Computed values

We ran PBEsol+DMFT on FeGa2 [Pmmm, #47] and found that its Sommerfeld constant is 9.741 mJ/(mol K²). When a (100) film of Ta4Co5 (about 12 Å thick ({110} on the underlying cubic axes), with Ru for the outermost Co) is calculated with PBEsol+DMFT, the Sommerfeld constant is 25.929 mJ/(mol K²). When Mn3Ge [Pm-3n] is calculated with PBEsol+DMFT, the Sommerfeld constant is 46.92 mJ/(mol K²). Experimentally, Mn3Ge (phase not stated) has a Sommerfeld coefficient of 22.48 mJ/(mol K²) (single crystal, fit over 2-15 K, low-temperature specific heat). When WMn2GaB4 [Pmmm] is calculated with PBEsol+DMFT, the Sommerfeld constant is 53.664 mJ/(mol K²). When TaPt2Ni [Pmmn, #59] is calculated with PBEsol+DMFT, the Sommerfeld constant is 5.512 mJ/(mol K²). When HfZrCoNi [Amm2, #38] ((001) plane strained biaxially by -1%) is calculated with PBEsol+DMFT, the Sommerfeld constant is 8.388 mJ/(mol K²). When TiFe6Ge4Si2 [P6/mmm, #191] (+1.5% strain applied along the [1-100] axis) is calculated with PBEsol+DMFT, the Sommerfeld constant is 144.8 mJ/(mol K²). When CrMoAs4 [P-6m2, #187] ((1+1) SL) is calculated with PBEsol+DMFT, the Sommerfeld constant is 2.688 mJ/(mol K²). When Co2SiGe [P21] (on the lattice of Ru2SiGe) is calculated with PBEsol+DMFT, the Sommerfeld constant is 4.264 mJ/(mol K²). We ran PBEsol+DMFT on FeCo5 [P-62m, #189] and found that its Sommerfeld constant is 66.60 mJ/(mol K²). When La2Ni2SnSiAs2 [P4mm, #99] is calculated with PBEsol+DMFT, the Sommerfeld constant is 13.104 mJ/(mol K²). We ran PBEsol+DMFT on MoGa [Pm-3m, #221] and found that its Sommerfeld constant is 4.774 mJ/(mol K²). When PdNi5Te6Se2 [R3m] is calculated with PBEsol+DMFT, the Sommerfeld constant is 30.18 mJ/(mol K²). When Ti3Cu4 [I4/mmm, #139] (-0.8% strain applied along the [001] axis) is calculated with PBEsol+DMFT, the Sommerfeld constant is 15.841 mJ/(mol K²). When CoNiPt2 [P-1, #2] is calculated with PBEsol+DMFT, the Sommerfeld constant is 70.80 mJ/(mol K²). When Ti4Co2LiIn4 [P2/m, #10] is calculated with PBEsol+DMFT, the Sommerfeld constant is 23.35 mJ/(mol K²).